[HSE06] Al12CuLi8Na3O24 (#1): magnetic moment = 0.00 μB per formula unit
[PBEsol] PuAl intermetallic (#123) (remark: another spin order may be lower): magnetic moment = 5.22 μB per formula unit
[r2SCAN] vanadium manganese silicide V3Mn3Si2 (#155): magnetic moment per formula unit = 2.6 μB
[r2SCAN] Zr2TeSe (#160): net moment = 0.00 μB per formula unit
[r2SCAN+rVV10] Ba2TeCl2 (#164): magnetic moment = 0.00 μB per formula unit
[PBE+U] LuVMn6O12 (C2/m) (remark: another spin order may be lower): magnetic moment = 26.0 μB per formula unit
[r2SCAN+rVV10] HoClF2 (Pnma) (remark: 4f moments left out): total spin moment = 0.00 μB per formula unit
[r2SCAN] Pt8Ni intermetallic (#139) (remark: doubtful): magnetic moment = 2.83 μB/formula unit
[r2SCAN] titanium germanide Ti10Ge7 (#162): magnetic moment = 0.00 μB/formula unit
[rev-vdW-DF2] Bi2CO3F4 (#40): total spin moment per formula unit = 0.00 μB
[r2SCAN] Na2LiYIn2S6 (C2/m): magnetic moment = 0.00 μB per formula unit
[r2SCAN] YNi4P2 (P42/mnm): magnetic moment per formula unit = 0.00 μB
[r2SCAN] Mg2S2Br3 (P-1): total magnetic moment = 0.00 μB/formula unit
[r2SCAN] Mn3Ge2Sb (#63): net magnetic moment per formula unit = 9.7 μB
[r2SCAN+rVV10] Mg4OF6 (#186): net moment per formula unit = 0.00 μB
[r2SCAN] Ga2Al7 intermetallic (#123): magnetic moment = 0.00 μB/formula unit
[r2SCAN+U] sodium cobalt manganese oxide Na2Co2MnO6 (#12): net magnetic moment per formula unit = 3.00 μB
[rVV10] NaV2O4 (C2/c) (remark: in its own antiferromagnetic order): total spin moment per formula unit = 0.00 μB
[r2SCAN] SmRh6ZnAs3 (P-6m2) (remark: 4f moments left out): net moment = 0.00 μB/formula unit
[r2SCAN] MnSiTe3 (P-31c): net moment = 4.0 μB per formula unit
[r2SCAN] bismuth copper fluoride BiCuF6 (#166): magnetic moment = 0.00 μB per formula unit
[LAK] L12 Mn3Ge (remark: other calculations of this phase find no net moment): net magnetic moment = 11.76 μB/formula unit
[PBEsol] CoNi (R-3m): magnetic moment = 2.34 μB/formula unit
[BEEF-vdW] LaCoNiP2 (I-4m2): net magnetic moment = 1.31 μB per formula unit